crystal	symmetry	method	result
Sn$_2$Ca$_3$N$_2$	I4/mmm, tetragonal	r2SCAN	Sn 5s orbital occupancy per atom 1.5; centroid of the occupied Sn 5s PDOS (E$_F$ = 0) -7.14 eV; Sn 5p orbital occupancy per atom 2.8; centroid of the occupied Sn 5p PDOS (E$_F$ = 0) -2.62 eV; N 2p orbital occupancy per atom 4.6; centroid of the occupied N 2p PDOS (E$_F$ = 0) -2.41 eV
CsBiS$_2$O$_8$	R$\bar{3}$, rhombohedral	r2SCAN shifted to the HSE06 gap+SOC	refractive index at 589 nm (E ⊥ c) 1.75; refractive index n$_c$ at 589 nm 1.77